Simulation summary

Calculations on Sn2K2O5 in C2/m with MACE-MPA-0 (machine-learned potential) yield a unit cell volume (18 atoms) of 342.5 Å³ and a volume per atom of 19.03 Å³. With HSE06, we obtain for Ti2CaSrO6 in Pmc21 a unit cell volume (20 atoms) of 230.6 Å³. With LDA, we obtain for AlIr2Y2 in Immm a volume of the conventional unit cell (10 atoms) of 192.3 Å³. Calculations on MoIn2O6 in P212121 with r2SCAN yield a unit cell volume (Z = 4) of 442.8 Å³. With r2SCAN+rVV10, we obtain for ScIn3S6 in Pmm2 a volume of the unit cell of 1869 Å³ and a number of atoms in the cell of 80. With PET-MAD-S 1.6 (machine-learned potential), we obtain for CdIn2Te4 in P1 a unit cell volume (14 atoms) of 505.0 Å³ and a volume per atom of 36.07 Å³. With PBEsol, we obtain for Nb2O5 (niobium pentoxide) in Cmcm a unit cell volume (28 atoms) of 391.2 Å³. Calculations on Au (gold) with PBE yield a conventional cell volume of 71.47 Å³, a number of atoms in the cell of 4 and a volume per atom of 17.87 Å³.